Calculated properties

We ran DFT (r2SCAN) on Zn$_{12}$In (I4/mmm) and found that its Re ε$_{r}$ at 633 nm wavelength is -42 and its imaginary dielectric function ε$_{2}$(633 nm) is 20. We ran DFT (r2SCAN) on Sr3Ru2Ge7 (Cmmm) and found that its Re ε$_{r}$ at 633 nm wavelength is -4.3 and its imaginary dielectric function ε$_{2}$(633 nm) is 14. We ran DFT (r2SCAN) on Rh$_{4}$ZnAl$_{3}$ (Pmmm) and found that its Re ε$_{r}$ at 633 nm wavelength is 1.5 and its imaginary dielectric function ε$_{2}$(633 nm) is 18. When Pr$_{3}$Si$_{2}$ (P4/mbm) is calculated with DFT (r2SCAN), the Re ε$_{r}$ at 633 nm wavelength is 1.6 and the imaginary dielectric function ε$_{2}$(633 nm) is 15. When Ti4AuC2S (P-6m2) is calculated with DFT (r2SCAN), the Re ε$_{r}$ at 633 nm wavelength is -2.9 and the imaginary dielectric function ε$_{2}$(633 nm) is 15. We ran DFT (r2SCAN) on Y$_{3}$Ag$_{4}$Si$_{4}$ (Immm) and found that its Re ε$_{r}$ at 633 nm wavelength is 0.48 and its imaginary dielectric function ε$_{2}$(633 nm) is 12. We ran r2SCAN+rVV10 on Y$_{6}$PTe$_{5}$ (C2/m) and found that its Re ε$_{r}$ at 633 nm wavelength is 0.32 and its imaginary dielectric function ε$_{2}$(633 nm) is 4.8. When LuTaB$_{4}$ (Immm) is calculated with DFT (r2SCAN), the Re ε$_{r}$ at 633 nm wavelength is -0.78 and the imaginary dielectric function ε$_{2}$(633 nm) is 21. We ran DFT (r2SCAN) on TiRh$_{6}$In$_{5}$ (Cmmm) and found that its Re ε$_{r}$ at 633 nm wavelength is 6.4 and its imaginary dielectric function ε$_{2}$(633 nm) is 23. We ran DFT (r2SCAN) on BaOs$_{2}$Si$_{2}$ (Fddd) and found that its Re ε$_{r}$ at 633 nm wavelength is 8.2 and its imaginary dielectric function ε$_{2}$(633 nm) is 12. We ran DFT (r2SCAN) on YMg$_{3}$Ni$_{8}$ (R3m) and found that its Re ε$_{r}$ at 633 nm wavelength is -8.6 and its imaginary dielectric function ε$_{2}$(633 nm) is 17. When Zr2GaN (R3m) is calculated with DFT (r2SCAN), the Re ε$_{r}$ at 633 nm wavelength is 4.1 and the imaginary dielectric function ε$_{2}$(633 nm) is 20. When La$_{2}$MgAg$_{4}$Ga$_{3}$ (P$\bar{4}$m2) is calculated with DFT (r2SCAN), the Re ε$_{r}$ at 633 nm wavelength is -5.1 and the imaginary dielectric function ε$_{2}$(633 nm) is 14. When Ca$_{2}$AgAu$_{3}$Zn$_{4}$ (P$\bar{4}$m2) is calculated with DFT (r2SCAN), the Re ε$_{r}$ at 633 nm wavelength is -17 and the imaginary dielectric function ε$_{2}$(633 nm) is 10. We ran DFT (r2SCAN) on Au6Al2Ge (C2/m) and found that its Re ε$_{r}$ at 633 nm wavelength is -18 and its imaginary dielectric function ε$_{2}$(633 nm) is 20. We ran DFT (r2SCAN) on Sc5Pd2Al4 (Pbam) and found that its Re ε$_{r}$ at 633 nm wavelength is -0.73 and its imaginary dielectric function ε$_{2}$(633 nm) is 21.